Simulation summary

r2SCAN meta-GGA predicts that magnetite (Fe$_{3}$O$_{4}$) (Fd-3m) has a lattice-mismatch strain for the best symmetry-conserving match to a diamond(001) substrate of 14.8 %, a smallest supercell area lattice-matched to diamond(001) within 2% of 177 Å², a misfit strain for the best simple symmetry-preserving match to diamond(001) of 14.8 % and a lattice-mismatch strain for the best simple fit to a diamond(001) substrate of 14.8 %.